DFT results

double perovskite Sr₂AlNbO₆, germanium replacing aluminum (Ge_{Al}), 1 in 4 / optB88-vdW (remark: doubtful) / net spin moment of the cell: 0.331 μB / largest spin moment on one atom: 0.132 μB
Mg₁₇Ga₁₂ in I4̄3m, no. 217 / r²SCAN / volume: 19.3 Å³ per atom
NiIn₂Sb₃ in P2, no. 3 / r²SCAN+rVV10 / density: 6.33 g/cm³ / energy above competing phases: 44 meV/atom / cohesive energy: 3.28 eV/atom / states at Fermi level: 0.22 per eV per atom
GaN, complex formed by tin replacing gallium and indium replacing gallium (Sn_{Ga}–In_{Ga}) / HSE06 / binding energy (positive if they attract) (Fermi level at the valence band's top): -0.03 eV / binding energy (positive if they attract) (Fermi level at mid-gap): -0.03 eV / binding energy (positive if they attract) (Fermi level at the conduction band's bottom): -0.03 eV / binding energy (positive if they attract) (between neutral defects): -0.03 eV
Ag₃ClF₄ in Cc, no. 9 / HSE06 / computed band gap: 0.75 eV
CsNaMgCdSb₂ in Cm, no. 8 / SevenNet-0 (machine-learned potential) / volume: 34.2 Å³ per atom
amorphous Hf76Ti13Al11 oxide / r²SCAN+rVV10 (remark: a learned potential made the glass) / Cahill-Pohl minimum thermal conductivity at 300 K: 0.98 W/(m K) / Cahill-Pohl minimum thermal conductivity at high temperature: 1.1 W/(m K) / longitudinal speed of sound: 5.07 km/s / transverse speed of sound: 2.63 km/s
Sr₂ZnN₂ in I4/mmm, no. 139, nitrogen self-interstitial (Nᵢ) / r²SCAN with HSE06 band edges / unpaired electrons (charge 0): 1 / unpaired electrons (charge -1): 0.00
P4/nmm Bi₂OS₂ (001)/Cmcm La₃TaO₇ (100) interface / r²SCAN+rVV10 / work of separation: 0.443 J/m² / shortest distance across: 3.31 Å / interface dipole: 1.35 eV
CsRbNaAs in P6₃mc, no. 186, at 2 GPa / r²SCAN (remark: doubtful: two programs disagree under PBEsol) / hole mass (harmonic mean over directions): 3.424 m_e
TaCo in Pnma, no. 62 / r²SCAN / interband ε2 (0.5 eV): 67 / interband ε2 (0.75 eV): 43 / interband ε2 (1 eV): 35 / interband ε2 (1.25 eV): 32 / interband ε2 (1.5 eV): 32 / interband ε2 (2 eV): 30
(105)-oriented SrSn₄Te₅ surface in Immm, no. 71, terminated by SrSn₄Te₅ over SrSn₄Te₅, from the bulk band edges / HSE06 / surface electron affinity: 3.36 eV
MoFeRhPt in I4̄m2, no. 119 / r²SCAN / interband ε2 (3 eV): 30 / interband ε2 (5 eV): 8.7
WNiP in P6̄2m, no. 189 / r²SCAN / interband ε2 (0.5 eV): 61 / interband ε2 (0.75 eV): 38 / interband ε2 (1 eV): 32 / interband ε2 (1.25 eV): 32 / interband ε2 (1.5 eV): 28 / interband ε2 (2 eV): 16
MgFe₂O₅ in Cmcm, no. 63 / HSE06 / computed least direct gap: 1.44 eV
LiCdScF₆ in P3̄1c, no. 163 / HSE06 / computed band gap: 7.71 eV
Y5Rh2Au in Fmmm, Pd substituting for Au, 1 in 4 / PBEsol / substitution energy: 0.22 eV
RuIr₃O₈ in Immm, no. 71 / r²SCAN / colour CIELAB (L*): 52 / colour CIELAB (a*): 21 / colour CIELAB (b*): 8 / colour CIELAB (C*): 22
In₂ZrF₆ in P3̄m1, no. 164 / r²SCAN / energy above hull: 31 meV/atom / cohesive energy: 4.80 eV/atom / density: 3.78 g/cm³
Ba5Ti2N6 in P-1, holes / r²SCAN with spin–orbit coupling / Seebeck coefficient at 300 K (doping 1e+18 per cm³): 711 μV/K / Seebeck coefficient at 300 K (doping 1e+19 per cm³): 512 μV/K / Seebeck coefficient at 300 K (doping 1e+20 per cm³): 314 μV/K / Seebeck coefficient at 300 K (doping 1e+21 per cm³): 117 μV/K
U₂O₃Br₄ in C2/m, no. 12 / r²SCAN+rVV10 / mean Bader basin volume (U): 17.5 Å³ / mean Bader basin volume (O): 16.9 Å³ / mean Bader basin volume (Br): 39.8 Å³
zinc-blende SiC, complex formed by aluminum replacing silicon and aluminum replacing silicon (Al_{Si}–Al_{Si}) / r²SCAN / transition level above valence band (0/-1): 0.12 eV / transition level above valence band (-1/-2): 0.63 eV
CuPt-ordered In₂AsSb / SG4 / formation energy: -0.06 eV per atom
La₃FeBi in R3m, no. 160 / r²SCAN+rVV10 / states at the Fermi level per eV per atom of its element (La 5d): 0.85 / states at the Fermi level per eV per atom of its element (La 4f): 0.098 / states at the Fermi level per eV per atom of its element (Fe 3d): 0.50 / states at the Fermi level per eV per atom of its element (Bi 6s): 0.010 / states at the Fermi level per eV per atom of its element (Bi 6p): 0.088